DFT results

trigonal Hf<sub>3</sub>NbSn<sub>2</sub>C<sub>2</sub> [P3m1, #156]
functional: DFT (r2SCAN)
interband ε2 (3 eV): 15
interband ε2 (5 eV): 12